{"formula": "GaIn6P7", "sg": "R3", "xc": "PBEsol", "unit cell volume (hexagonal axes) [Å³]": 1031, "number of atoms in the cell": 42}
{"formula": "C10N20Sr4Zr3", "sg": "Pc", "xc": "r²SCAN", "cell volume [Å³]": 1241, "number of formula units Z": 2}
{"formula": "In2LiPd", "sg": "Fm-3m", "xc": "LDA", "cell volume (Z = 4) [Å³]": 267.5}
{"formula": "GaSiO3", "sg": "P-31m", "xc": "BLYP", "unit cell volume [Å³]": 122.5, "number of atoms in the cell": 10}
{"formula": "lithium hydride (LiH)", "sg": "Fm-3m", "xc": "vdW-DF-cx", "volume of the conventional unit cell [Å³]": 66.08, "number of atoms in the cell": 8}
{"formula": "Sb2SnTe4", "sg": "R-3m", "xc": "vdW-DF3-opt2", "unit cell volume (hexagonal axes) [Å³]": 678.3, "number of atoms in the cell": 21}
{"formula": "anatase-type zirconia", "sg": "I41/amd", "xc": "rigid-ion Morse (force field)", "unit cell volume (Z = 4) [Å³]": 171.0}
{"formula": "tellurium trioxide (TeO3)", "sg": "R-3c", "xc": "TM", "volume of the unit cell (hexagonal axes, 24 atoms) [Å³]": 274.4}